Computed values

Al2In2SbTe3 (Imm2, No. 44) by HSE06 hybrid DFT (remark: doubtful: it includes the strain energy of another functional's geometry) → formation energy per atom -0.2 eV per atom
a-Lu2Si2O7/GaN heterojunction by r2SCAN with hybrid band edges (remark: a learned potential made the glass) → valence band discontinuity (hole barrier) 1.521 eV
CHfSeZr (P6_3mc, No. 186) by r2SCAN meta-GGA → width of the photon-energy range with hyperbolic dispersion 0.00 eV, mean interband ε″ (800–2500 nm) 30
sodium trifluorozincate (Pnma, No. 62), at 300 K by r2SCAN meta-GGA → a-axis lattice thermal conductivity 2.2 W m⁻¹ K⁻¹, lattice thermal conductivity along the b axis 2.5 W m⁻¹ K⁻¹, κL,c 2.3 W m⁻¹ K⁻¹
Al7Bi2P3Sb2 (R3m, No. 160) by HSE06 hybrid DFT → calculated minimum direct band gap 0.408 eV
GaPd2Y2 (Immm, No. 71) by r2SCAN meta-GGA → R(450 nm) 37 %, R(550 nm) 55 %, R(633 nm) 62 %, R(650 nm) 62 %
AlCoTi3W (Amm2, No. 38) by GGA-PBEsol → magnetic moment 0.0 μB/atom
silicon(IV) oxide (C222, No. 21) by r2SCAN meta-GGA → energy above the convex hull 13 meV/atom, cohesive energy per atom 6.46 eV per atom, mass density 1.91 g/cc [experiment: SiO2 (hexagonal quartz-like): density = 2.65 g/cm³; SiO2 (phase not stated): cohesive energy = 6.25 eV per atom (from heats of formation and atomization)]
hcp Tl(10-10) deposited on hexagonal WC(11-20), fit 3 by r2SCAN+rVV10 → work of interfacial separation 1.95 J/m2, minimum distance across the interface d_min 2.53 angstrom, Φ(film) − Φ(substrate) -1.12 eV
AgGaO4Zn2 (I-42m, No. 121) by r2SCAN meta-GGA (remark: signs depend on the cell's orientation) → piezoelectric charge coefficient d14 -18.0 pC/N, piezoelectric charge coefficient d36 -13.6 pC/N
dinickel silicide (Pmmn, No. 59) by r2SCAN meta-GGA → Drude plasma energy ħΩ_p 4.28 eV, RMS Fermi velocity 4.61 ×10⁵ m/s, ρ0λ product 13.0 ×10⁻¹⁶ Ω m², minimum plasma frequency 2.91 eV, highest plasma frequency ωp in any direction 5.13 eV, resistivity–mean free path product along the best axis 10.1 ×10⁻¹⁶ Ω m² [experiment: Ni2Si (Pnma): plasma energy = 2.4 eV (optical)]
Ca2GaMnS5 (Cmc2_1, No. 36) by r2SCAN meta-GGA → average electron effective mass 1.00 m_0